DFT results

AgZn2GaO4 [I-42m], Tb on Ag's site
functional: r²SCAN with HSE06 band edges
remark: further charges may be stable; 4f levels left out
transition level above valence band (+2/+1): 1.53 eV
transition level below conduction band (+2/+1): 0.11 eV
transition level above valence band (+1/0): 1.62 eV
transition level below conduction band (+1/0): 0.03 eV

Rh₅Ge₂As [Pbam, No. 55]
functional: r2SCAN meta-GGA
resistivity times mean free path along worst axis: 37.9 ×10⁻¹⁶ Ω m²